{"compound": "cubic NaRa₄Bi₃O₁₂", "space_group": "Im3̄m", "method": "r2SCAN meta-GGA", "hull distance [meV/atom]": 0.0, "cohesive energy [eV/atom]": 4.34, "density [g/cm³]": 8.91, "SOC-corrected formation energy [eV/atom]": -1.874}
{"compound": "orthorhombic ordered Sn₀.₅Ge₀.₅O₂", "space_group": "Pmmm", "method": "DD-r2SCANH", "calculated band gap Eg [eV]": 3.9}
{"compound": "orthorhombic Ba₃Ag₂Sn₇", "space_group": "Cmmm", "method": "r2SCAN meta-GGA", "mean atomic volume [Å^3/atom]": 30}
{"compound": "rhombohedral Co₂PdSn₄", "space_group": "R3̄m", "method": "r2SCAN meta-GGA", "remark": "metallic, and in good metals electrons carry most of the heat", "K/G": 2.13, "compressional wave velocity [km s⁻¹]": 4.43, "vt [km s⁻¹]": 2.38, "average sound speed v_avg [km s⁻¹]": 2.66, "ΘD [K]": 298, "κph,min [W/mK]": 0.72}
{"compound": "rhombohedral GaTaCl₆", "space_group": "R3̄", "method": "r2SCAN+rVV10", "⟨V_Bader⟩(Ga) [Å^3]": 22.8, "⟨V_Bader⟩(Ta) [Å^3]": 10.8, "⟨V_Bader⟩(Cl) [Å^3]": 29.6}
{"compound": "Xe(111) [Fm3̄m] covered by Ta₂GaC(0001) [P6₃/mmc]", "method": "r2SCAN+rVV10 with HSE06 band edges", "remark": "this method failed a lab check: a barrier's change between two metals on one substrate", "electron Schottky barrier [eV]": 3.53, "hole Schottky barrier [eV]": 3.44}
{"compound": "zinc-blende silicon carbide", "system": "electrons in the conduction band", "method": "HSE06 + SOC", "largest ratio of power factor to scattering time at 300 K [×10¹⁰ W/(m K² s)]": 7.7, "largest ratio of power factor to scattering time at 600 K [×10¹⁰ W/(m K² s)]": 21, "largest ratio of power factor to scattering time at 900 K [×10¹⁰ W/(m K² s)]": 38}
{"compound": "monoclinic Y₅ZrN₆", "space_group": "C2/m", "method": "r2SCAN meta-GGA", "total magnetic moment per atom [μB per atom]": 0.0}
{"compound": "In4Al3P2Sb5", "space_group": "R3m", "method": "r2SCAN+rVV10", "formation energy from the elements [eV/atom]": -0.2}
{"compound": "Sr3ScHf2As6", "space_group": "C2/m", "method": "r2SCAN+rVV10", "⟨V_Bader⟩(Sr) [Å^3]": 18.9, "⟨V_Bader⟩(Sc) [Å^3]": 11.5, "⟨V_Bader⟩(Hf) [Å^3]": 14.6, "⟨V_Bader⟩(As) [Å^3]": 32.9}
{"compound": "ZnBeSe2", "space_group": "Pmc21", "method": "r2SCAN meta-GGA", "hole mass along the a-axis [mₑ]": 0.29, "c-axis hole effective mass [mₑ]": 1.5, "hole effective mass along the b axis [mₑ]": 1.5}
{"compound": "Ir2Cu3", "space_group": "R-3m", "system": "193Ir Mössbauer spectrum", "method": "r2SCAN meta-GGA", "δIS (Ir, rel. to Ir metal) [mm/s]": 0.49}
{"compound": "Pb3HfO8", "space_group": "P2", "method": "r2SCAN+rVV10", "shear modulus G [GPa]": 53, "elastic modulus [GPa]": 141}
{"compound": "HfRuGe", "space_group": "P-6m2", "method": "optB88-vdW", "formation energy from the elements [eV/atom]": -0.5}
{"compound": "rhombohedral Be₃Cd₅S₈", "space_group": "R3m", "method": "MS-B86bl", "remark": "doubtful: it includes the strain energy of another functional's geometry", "formation energy from the elements [eV/atom]": -0.6}
{"compound": "AlSb(110) [F4̄3m]/BiOF(001) [P4/nmm]", "method": "r2SCAN+rVV10", "interfacial work of separation [J m⁻²]": 0.651, "shortest interatomic distance across the interface [angstrom]": 1.78, "dipole-induced potential shift at the interface [eV]": 1.38}